{"compound": "rhombohedral HgCd4STe4", "space_group": "R3m, No. 160", "method": "r2SCAN+D3(BJ)", "unit cell volume (hexagonal axes) [Å³]": 978.1, "number of formula units Z": 3}
{"compound": "CsCl-type YbIn", "method": "PET-OMat-S (machine-learned potential)", "unit cell volume (Z = 1) [Å³]": 51.28}
{"compound": "monoclinic RbH2PO4", "space_group": "P21/c", "method": "DFT (PBE)", "unit cell volume [Å³]": 453.9, "number of atoms in the cell": 32}
{"compound": "orthorhombic YAl2N3", "space_group": "Cmc2_1, No. 36", "method": "DFT (PBEsol)", "unit cell volume [Å³]": 296.7, "number of atoms in the cell": 24}
{"compound": "YBi", "space_group": "Pm-3m", "method": "DFT (LDA)", "unit cell volume (Z = 1) [Å³]": 54.28, "volume per atom [Å³]": 27.14}
{"compound": "trigonal InAl3SbAs3", "space_group": "P3m1, No. 156", "method": "PET-MAD-S 1.6 (machine-learned potential)", "unit cell volume (8 atoms) [Å³]": 206.7, "volume per atom [Å³]": 25.84}
{"compound": "Ca3ZrO5", "space_group": "C2/m", "method": "DFT (r2SCAN)", "unit cell volume (Z = 4) [Å³]": 528.8, "volume per atom [Å³]": 14.69}
{"compound": "cubic BAs", "space_group": "F-43m, No. 216", "method": "DFT (PBEsol)", "unit cell volume [Å³]": 109.3, "number of atoms in the cell": 8}
{"compound": "monoclinic W4TaMo3", "space_group": "Pm, No. 6", "method": "DFT (r2SCAN)", "unit cell volume (8 atoms) [Å³]": 130.7}
{"compound": "trigonal MnZn2As2", "space_group": "P-3m1, No. 164", "method": "DFT (r2SCAN)", "unit cell volume (5 atoms) [Å³]": 93.00, "volume per atom [Å³]": 18.60}
{"compound": "K2OsRuO6", "space_group": "R-3m", "method": "PET-OMat-S (machine-learned potential)", "unit cell volume (hexagonal axes, 60 atoms) [Å³]": 727.4}
{"compound": "Si3GeS4Se4", "space_group": "P1", "method": "r2SCAN+D3(BJ)", "unit cell volume (12 atoms) [Å³]": 304.0, "volume per atom [Å³]": 25.33}